First-principles data

Compound & Space group & Method & Result \\
\hline
LaFeGa6 & P4/mmm & r2SCAN & principal EFG component V_zz at the La site 4.41 ×10²¹ V/m²; La-site field-gradient asymmetry parameter 0.00; absolute value of eQV_zz/h at the lanthanum nucleus 21.9 MHz; maximum lanthanum nuclear quadrupole resonance (NQR) frequency 4.70 MHz; principal EFG component V_zz at the Fe site -1.51 ×10²¹ V/m²; Fe-site field-gradient asymmetry parameter 0.00 \\
NaAg2YF6 & C2/m & r2SCAN & principal EFG component V_zz at the Na site 0.41 ×10²¹ V/m²; Na-site field-gradient asymmetry parameter 0.87; absolute value of eQV_zz/h at the sodium nucleus 1.03 MHz; maximum sodium nuclear quadrupole resonance (NQR) frequency 0.577 MHz; principal EFG component V_zz at the Ag site -5.40 ×10²¹ V/m²; Ag-site field-gradient asymmetry parameter 0.59 \\